DFT results

Ti₄SiN₂ (P6₃/mmc); r2SCAN meta-GGA; density ρ 4.78 g cm⁻³; cohesive energy per atom 6.08 eV atom⁻¹; electronic density of states at the Fermi level N(EF) 0.543 per eV per atom
Ni-Al-Sn compound Ni₃AlSn (P2/m); r2SCAN meta-GGA; density ρ 8.04 g cm⁻³; formation energy with respect to competing phases 30 meV/atom; cohesive energy per atom 4.53 eV atom⁻¹; electronic density of states at the Fermi level N(EF) 0.52 per eV per atom
iron palladium boride Fe₄Pd₄B (I4/mmm); r2SCAN meta-GGA; density ρ 9.18 g cm⁻³; formation energy with respect to competing phases 181 meV/atom; cohesive energy per atom 4.58 eV atom⁻¹; electronic density of states at the Fermi level N(EF) 0.59 per eV per atom
70Bi₂O₃-30Al₂O₃ glass (mol%); r2SCAN+rVV10 (remark: a learned potential made the glass); density ρ 7.247 g cm⁻³; tensile modulus 50.504 GPa; average cation coordination number 4.742; average bond length 2.146 angstrom; E_form -1.855 eV atom⁻¹
LaB₃C₃ clathrate; r2SCAN meta-GGA; density ρ 5.81 g cm⁻³; formation energy with respect to competing phases 309 meV/atom; cohesive energy per atom 6.59 eV atom⁻¹
77In₂O₃-23GeO₂ glass (mol%); r2SCAN+rVV10 (remark: a learned potential made the glass); density ρ 6.538 g cm⁻³; tensile modulus 104.303 GPa; average cation coordination number 5.444; average bond length 2.117 angstrom; E_form -1.782 eV atom⁻¹
Li-Cu compound Li₈Cu (I4/mmm), +1% isotropic strain within the (100) plane; r2SCAN meta-GGA; density ρ 1.228 g cm⁻³; mean distance to the closest neighbouring atom 2.761 angstrom; d_min(Cu–first shell) 2.792 angstrom
Ba₂La₂MgTi₃O₁₂ (R3̄m); r2SCAN meta-GGA; density ρ 6.09 g cm⁻³
CuGaGe₂O₆ (R3); r2SCAN meta-GGA; density ρ 6.362 g cm⁻³; mean distance to the closest neighbouring atom 1.893 angstrom; length of lattice vector a 4.975 angstrom; c-axis length 13.68 angstrom; average of the 6 shortest interatomic distances from the Ge site 1.910 angstrom
Ti-Ru-Al compound TiRuAl₄ (Amm2); r2SCAN meta-GGA; density ρ 4.786 g cm⁻³; mean distance to the closest neighbouring atom 2.591 angstrom; length of lattice vector a 3.885 angstrom; b-axis lattice constant 3.969 angstrom; c-axis length 11.56 angstrom; average of the 12 shortest interatomic distances from the Ru site 2.750 angstrom
Sr₉Ti₆O₂₀(O₂) (P2/m); r2SCAN+U; density ρ 4.67 g cm⁻³
AgRh₂Ir₃Sb₄Te₂Se₆ (P3̄); r2SCAN+rVV10; density ρ 9.34 g cm⁻³; formation energy with respect to competing phases 43 meV/atom; cohesive energy per atom 4.34 eV atom⁻¹; electronic density of states at the Fermi level N(EF) 0.03 per eV per atom
TiSi2-type TiGe₂; r2SCAN meta-GGA; density ρ 6.75 g cm⁻³; formation energy with respect to competing phases 48 meV/atom; cohesive energy per atom 4.53 eV atom⁻¹; electronic density of states at the Fermi level N(EF) 0.33 per eV per atom; vs measured: density = 6.69 g/cm³ (TiSi2 type, X-ray)
barium calcium tungsten oxide Ba₂CaWO₆ (C2/m); r2SCAN meta-GGA; density ρ 6.66 g cm⁻³
indium tungsten nitride In₂WN₄ (Pmma); r2SCAN meta-GGA; density ρ 8.30 g cm⁻³; cohesive energy per atom 4.72 eV atom⁻¹
amorphous Mo74Si26; r2SCAN meta-GGA (remark: a learned potential made the glass); density ρ 8.60 g cm⁻³